Simulation summary

compound & space group & theory & result \\
\hline
tetragonal SrMnIrP2 & I-4m2 & r2SCAN & T_ord (mean field) 644 K; Curie–Weiss temperature -804 K \\
Mg3MnN3 & Cmcm & r2SCAN & T_ord (mean field) 90 K; Curie–Weiss temperature -125 K; energy span of the magnon dispersion 29 meV; maximum magnon velocity 13 km/s \\